{"compound": "ordered Sn0.8Si0.2Te(10-14) surface", "space_group": "R3m", "method": "r²SCAN+rVV10", "specific surface energy [J/m2]": 0.40}
{"compound": "ScNi4Si2(310) surface", "space_group": "P42/mnm", "system": "without spin polarization", "method": "r2SCAN", "specific surface energy [J/m2]": 2.15}
{"compound": "GeSi", "space_group": "P21", "system": "(100) surface", "method": "r2SCAN", "specific surface energy [J/m2]": 1.27}
{"compound": "TaFe2Ru9Ga2Al4(100) surface", "space_group": "P-1", "method": "r2SCAN", "specific surface energy [J/m2]": 2.79}
{"compound": "La2PtPd(11-20) surface", "space_group": "R-3m", "system": "film thickness 6.3 Å", "method": "HSE06", "remark": "doubtful: it includes the strain energy of another functional's geometry", "specific surface energy [J/m2]": 0.99}
{"compound": "HfZr3C2", "space_group": "P-3m1", "system": "(10-12) surface", "method": "r2SCAN", "specific surface energy [J/m2]": 1.75}
{"compound": "FeSbO3(201) surface", "space_group": "Pnma", "method": "r²SCAN+U", "remark": "perhaps lowered by a distortion", "specific surface energy [J/m2]": 0.26}
{"compound": "BaReF6(11-20) surface", "space_group": "R-3m", "system": "film thickness 11.2 Å", "method": "PBEsol", "specific surface energy [J/m2]": 0.20}
{"compound": "Zn2OS(101) surface", "space_group": "I-42d", "method": "r2SCAN", "specific surface energy [J/m2]": 0.86}
{"compound": "CaGeN2(301) surface", "space_group": "I-42d", "method": "r2SCAN", "specific surface energy [J/m2]": 1.65}
{"compound": "La2PtAs", "space_group": "Cmcm", "system": "(110) surface, 8.1 Å film", "method": "WC", "remark": "doubtful: it includes the strain energy of another functional's geometry", "specific surface energy [J/m2]": 1.25}
{"compound": "V2Fe3RuBeSi", "space_group": "Pmm2", "system": "(112) surface, no spin", "method": "r2SCAN", "specific surface energy [J/m2]": 3.18}